Simulation summary

monoclinic Pt<sub>2</sub>Ta<sub>3</sub>ZrGe<sub>4</sub> in Cm, -1% [001] uniaxial strain | HSE12+SOC | calculated energy band gap: 0.00 eV
monoclinic NiP<sub>2</sub>O<sub>7</sub> in C2 | r2SCAN+U | calculated energy band gap: 0.35 eV
rhombohedral ordered CdS<sub>0.25</sub>Se<sub>0.5</sub>Te<sub>0.25</sub> in R3m, lattice parameters set to Hg<sub>4</sub>SSe<sub>2</sub>Te values | r2SCANh | calculated energy band gap: 0.89 eV
Ca2HfVO6 in C2/m | DFT-HSE06 | calculated energy band gap: 2.62 eV